## alpha-quartz SiO2 (P3121)
GGA-PBEsol results
unit cell volume (9 atoms): 116.1 Å³

## La2H4BrCl (P2/m)
PET-MAD-S 1.6+D3(BJ) (machine-learned potential) results
unit cell volume: 287.2 Å³
number of formula units Z: 2
volume per atom: 17.95 Å³

## Ga2In2Se3Te (P3m1)
SevenNet-0+D3(BJ) (machine-learned potential) results
cell volume: 453.6 Å³
number of formula units Z: 2
volume per atom: 28.35 Å³

## BeMgGe2As4 (I-4)
r2SCAN+rVV10+SOC results
cell volume (16 atoms): 351.5 Å³
volume per atom: 21.97 Å³

## Ni-Rh-Ga compound NiRh6Ga5 (Immm)
r²SCAN results
cell volume: 319.9 Å³
number of atoms in the cell: 24

## Ag2Au3 (P4/m)
r2SCAN+rVV10 results
unit cell volume: 170.6 Å³
number of formula units Z: 2

## ordered Ba0.5Sr0.5Cl2 (P4/mmm)
GGA-PBEsol results
unit-cell volume: 177.7 Å³
number of atoms in the cell: 6

## potassium sodium zinc chloride (KNaZnCl4) (P2_1/m)
r2SCAN+rVV10 results
unit cell volume (Z = 2): 356.6 Å³